With DFT (PBEsol), we obtain for Nb4Cu in Fmmm a lowest optical-branch frequency at the BZ center (negative for an imaginary mode) of 71.25 cm-1.

With r2SCAN+rVV10, we obtain for Im-3m Nb(100) on Cmcm CaTi2O4(001) a work of separation (WoS) of 2.56 J/m², a minimum interfacial distance of 2.05 Å and a contact potential V_c of 0.74 eV.

With DFT (r2SCAN), we obtain for the (100) surface of AuCu3-type YSn3 in Pm-3m (ending in half a plane of Sn over YSn) a change in distance of the outermost Sn atoms from the slab midplane on relaxation of -0.05 Å.

With EAM (force field), we obtain for TaMo5 in P2/m (-2% uniaxial strain along [100]) a lowest optical-branch frequency at the BZ center (negative for an imaginary mode) of 138.3 cm-1.